Within PBEsol with the coupling to phonons, Bi1 Cd1 Pt2 [P-6m2, No. 187] is found to have a Sommerfeld coefficient of 5.39 mJ/(mol K²).